Q: What does Meep, on r2SCAN with the gap of HSE06 give for WO3 in R-3c?
A: The wire-grid polarizer extinction ratio at 248 nm is 34.6 dB and the optical transmission through the wire-grid polarizer (WGP) at 248 nm is 44 %.

Task: estimate the r²SCAN result for Ca2CuAu3Al4 in P-4m2, #115.
Answer: plasma energy ħω_p 5.11 eV, √⟨v_F²⟩ 6.96 ×10⁵ m/s, ρλ 13.6 ×10⁻¹⁶ Ω m², minimum plasma frequency 2.94 eV, plasma frequency along the direction where it is highest 5.91 eV and ρ0λ along the best axis 10.2 ×10⁻¹⁶ Ω m²

Q: What does r2SCAN+rVV10 give for a Zr (10-10) contact to single-layer GaS (remark: the sheet didn't stay whole)?
A: The work per unit area to rigidly separate the interface is 6.662 J/m², the interfacial spacing is 1.131 angstrom, the contact work function is 3.714 eV and the sheet-induced vacuum level shift is 1.510 eV.

Q: What does r²SCAN give for YNi4Si in Cmmm, #65?
A: The vibrational free energy at 50 K is 38 meV/atom, the vibrational free energy at 100 K is 35 meV/atom, the vibrational free energy at 200 K is 21 meV/atom, the vibrational free energy at 298 K is -4 meV/atom, the vibrational free energy at 600 K is -122 meV/atom and the vibrational free energy at 1000 K is -337 meV/atom.

Q: What does PET-OMAD-S (machine-learned potential) give for AuBiS2 in R-3m, #166?
A: The lowest zone-centre optic mode frequency (negative when imaginary) is 44.89 cm^-1.

Q: What does r²SCAN give for Y2MgPt2 in P4/mbm, #127?
A: The average QTAIM atomic volume of Y is 15.5 Å³, the average QTAIM atomic volume of Mg is 11.2 Å³ and the average QTAIM atomic volume of Pt is 34.1 Å³.

Task: estimate the spin-polarised G0W0 from HSE06 (with PBEsol+U's spin-orbit coupling added) result for vanadium monoxide in Pmmn, #59.
Answer: splitting between majority- and minority-spin CBMs (HSE06-based G0W0, SOC included) 0.00 eV, G0W0(HSE06) quasiparticle gap including SOC 3.29 eV and E(lowest empty d) − E_CBM (G₀W₀/HSE06 + SOC) 0.42 eV

Task: estimate the HSE06 result for the (110) face of ordered FrBr0.4I0.6 in C2/m, #12 (10.1 Å film).
Answer: mean nearest-neighbour (NN) spacing 3.607 angstrom, height difference between the highest and lowest nuclei in the film 9.255 angstrom and min. internuclear distance 3.425 angstrom

Q: What does r2SCAN+rVV10 give for the (10-17) face of RbCd4P3 in R-3m, #166?
A: The E_surf is 0.60 J/m².

Q: What does r2SCAN+rVV10 give for Rb2Pm2PaS6 in C2/m, #12?
A: The net moment of the non-4f electrons is 1 μB per formula unit and the magnetization excluding 4f moments is 0.034 T.

Q: What does r2SCAN+rVV10 give for Ru (10-10) on top of K2MgH4 (001)?
A: The shortest interatomic distance across the interface is 1.72 angstrom and the interface dipole is 4.18 eV.

Q: What does r²SCAN give for Ta6O13 in C2/m?
A: The density of states at the Fermi level is 0.31 per eV per atom.

Task: estimate the DD-RSH-CAM result for a F dopant on a Se site in 2H-tungsten diselenide.
Answer: ε(+1/0) − Ev 0.71 eV, Ec − ε(+1/0) 0.81 eV, ε(0/−1) − Ev 1.44 eV and Ec − ε(0/−1) 0.08 eV

Task: estimate the r2SCAN+U result for Sr3ZnCoO6 in C2/c, #15 (at 300 K).
Answer: intragranular κ_lat along the a axis (grain size 100 nm) 3.4 W m⁻¹ K⁻¹, phonon thermal conductivity in the b direction inside one 100 nm grain 2.5 W m⁻¹ K⁻¹ and lattice thermal conductivity κL of an individual 100 nm crystallite along the c axis 3.0 W m⁻¹ K⁻¹

Q: What does r²SCAN give for TmPtGe in Pnma, #62 (remark: metallic, and in good metals electrons carry most of the heat)?
A: The B/G is 2.32, the vl is 4.13 km s⁻¹, the transverse elastic wave velocity vt is 2.16 km s⁻¹, the average speed of sound is 2.42 km s⁻¹, the ΘD is 271 K and the amorphous limit of the lattice thermal conductivity is 0.67 W m⁻¹ K⁻¹.

Task: estimate the r²SCAN result for SmMn6Ge6 in P6/mmm, #191.
Answer: electric field gradient Vzz at Mn -3.93 ×10²¹ V/m², Mn-site field-gradient asymmetry parameter 0.72, absolute value of the nuclear quadrupole coupling constant of manganese 31.4 MHz and max. NQR freq. (Mn) 8.69 MHz

Task: estimate the r2SCAN+rVV10 result for Rb2CdGeBr6 in R-3, #148.
Answer: enthalpy of formation -1.29 eV/atom

Q: What does LDA give for PdCuSc2 in Fm-3m, #225 (on the lattice of PdCuAl2)?
A: The lowest zone-centre optic mode frequency (negative when imaginary) is 157.8 cm^-1.

Q: What does r²SCAN give for Y3Au4 in R-3, #148?
A: The density of states at the Fermi level is 0.45 per eV per atom.

Q: What does r²SCAN give for MnPtPaO6 in C2/c, #15 (at 600 K)?
A: The cubic anharmonic force as a percentage of the harmonic force at classical thermal displacements is 21, the percentage of the inverse lifetime of heat-carrying phonons due to four-phonon collisions is 6 and the tunnelling contribution as a percentage of thermal conductivity is 17.

Q: What does PBEsol+DMFT give for PtNi2Te3Se3 in R3 (on the lattice of PtPd2Te3Se3)?
A: The largest screened d-shell local moment in the paramagnetic phase is 0.095 μ_B, the maximum equal-time d-shell moment is 1.047 μ_B and the mass enhancement factor is 1.147.

Q: What does r2SCAN with HSE06 band edges give for the S vacancy in MgBeS2 in I-42d, #122 (in the growth that favours it most)?
A: The E_f(q = +2, EF = E_VBM) is -2.24 eV, the E_f(q = +1, EF = E_VBM) is -0.13 eV, the E_f(q = 0, EF = E_VBM) is 2.37 eV, the E_f(q = -1, EF = E_VBM) is 6.77 eV and the E_f(q = -2, EF = E_VBM) is 11.24 eV.

Task: estimate the r²SCAN result for orthorhombic MnCoSi in Pnma (at 600 K).
Answer: 50% quantile of the κL-weighted phonon frequency distribution 93 cm^-1 and 90% quantile of the κL-weighted phonon frequency distribution 181 cm^-1

Q: What does r2SCAN+rVV10 give for RbBeGaBr4 in P21/m?
A: The electric field gradient Vzz at Rb is 1.68 ×10²¹ V/m², the Rb-site field-gradient asymmetry parameter is 0.55, the absolute value of the nuclear quadrupole coupling constant of rubidium is 5.41 MHz, the max. NQR freq. (Rb) is 2.84 MHz, the electric field gradient Vzz at Be is 0.072 ×10²¹ V/m² and the Be-site field-gradient asymmetry parameter is 0.81.